CsTl3K4S4 in Pm | GGA-PBEsol | unit cell volume: 365.0 Å³ | number of atoms in the cell: 12
CdSn2O3 in Cm | GGA-PBE | volume of the conventional unit cell (24 atoms): 448.5 Å³
Ti2ZrO6 in Immm | GGA-PBE | volume of the unit cell: 180.5 Å³ | number of formula units Z: 2
Fe(NO3)2 in P21/c | r²SCAN+U+rVV10 | conventional cell volume: 196.6 Å³ | number of atoms in the cell: 18
Nb8Al in Fmmm | SevenNet-l3i5 (machine-learned potential) | unit cell volume: 653.3 Å³ | number of formula units Z: 4
CoAg in P4/nmm | EAM (force field) | volume of the unit cell: 56.90 Å³ | number of formula units Z: 2 | volume per atom: 14.22 Å³
Nb2Te2Se in P21/m | r²SCAN+rVV10 | cell volume V: 231.9 Å³ | number of atoms in the cell: 10
BaCaPa2O7 in I-4m2 | r²SCAN | unit cell volume: 388.1 Å³ | number of formula units Z: 2
Ti2VGa in Cmcm | r²SCAN | unit cell volume: 251.5 Å³ | number of formula units Z: 4 | volume per atom: 15.72 Å³
Mg4La3 in I4/mmm | GGA-PBEsol | unit-cell volume (Z = 2): 391.7 Å³
Li4IBr2Cl in Pmn21 | r²SCAN+rVV10 | cell volume: 400.5 Å³ | number of atoms in the cell: 16
Rb2Co[B6O7(OH)6]2·4H2O in P-1 | r²SCAN+U | cell volume (Z = 1): 610.4 Å³
WPtGe2 in Fm-3m | r²SCAN | cell volume (16 atoms): 241.1 Å³
C40 vanadium disilicide | CHGNet 0.3.0 (machine-learned potential) | volume of the conventional unit cell (Z = 3): 114.4 Å³
Ba3Mn2O3S4 in P63 | r²SCAN | unit-cell volume: 530.9 Å³ | number of atoms in the cell: 24
SrCrF6 in Fm-3m | GGA-PBEsol | cell volume (Z = 4): 598.7 Å³